Ba3RhC3N3 (P63/m), at 6 GPa by DFT (PBEsol) -> m_h* (harmonic average over directions) 1.021 mₑ
Mg₄PdBi (C2/c, No. 15) by r2SCAN meta-GGA -> theoretical band-gap energy (incl. SOC) 0.00 eV
Ba₂GeSb₄S₁₀ (P4₂/mbc, No. 135), point defect Te(Sb), lattice site 8h, frac. coords 0.13 0.41 0, in the growth limit where the defect forms most readily by r²SCAN+rVV10 with HSE06 band edges (remark: further charges may be stable) -> formation energy in the +1 charge state with the Fermi level at the valence band maximum -0.57 eV, formation energy in the -1 charge state with the Fermi level at the valence band maximum 1.48 eV
Y₅Ga₂Ge (I4/mcm, No. 140) by r2SCAN meta-GGA -> bulk resistivity times mean free path along the axis where the product is largest 46.0 ×10⁻¹⁶ Ω m²
AgCuZnGeTe₄ (I4̄, No. 82) by Boltzmann equation in r²SCAN (remark: without scattering by electrons) -> κ_L,max/κ_L,min at 300 K (r2SCAN, BTE) 1.24, smallest eigenvalue of the κ_L tensor at 300 K (r2SCAN-BTE) 2.84 W/m-K, Tr(κ_L)/3 at 300 K from DFT (r2SCAN) and the Boltzmann transport equation 3.29 W/m-K, mean phonon thermal conductivity κ_ph at 300 K and 20 nm grain size calculated with the r2SCAN functional 1.03 W/m-K
BaAg₂InGa (Imm2, No. 44) by r2SCAN meta-GGA -> Ba 5d partial density of states at the Fermi level per eV per Ba atom 0.47, Ag 4d partial density of states at the Fermi level per eV per Ag atom 0.049, In 5s partial density of states at the Fermi level per eV per In atom 0.046, In 5p partial density of states at the Fermi level per eV per In atom 0.40, Ga 4s partial density of states at the Fermi level per eV per Ga atom 0.042, Ga 4p partial density of states at the Fermi level per eV per Ga atom 0.54
CaCu4In (F-43m), at 4 GPa by WC -> mean density of states in a window of roughly ±0.2 eV centred on E_F 0.449 states/eV per atom
BaAu₄Ga₄ (P4₂/nmc, No. 137) by r2SCAN meta-GGA -> interband ε_2 at 3 eV 11, interband ε_2 at 5 eV 4.2
LiAg₂VS₄ (I4̄2m, No. 121) by r2SCAN meta-GGA -> theoretical lowest direct bandgap 0.87 eV
NaTlMn₂I₈ (P3̄, No. 147) by r²SCAN+U+rVV10 -> Fermi-level DOS including spin-orbit effects 0.62 per eV per atom
Ca₂AgSn (Fm3̄m, No. 225) by r2SCAN meta-GGA -> wavelength of the reflectance dip 550 nm, reflectance at the dip 47 %
SrAg(SeO₃)₂ (C2/c, No. 15) by r2SCAN meta-GGA -> effective electron mass in the b direction 3.9 mₑ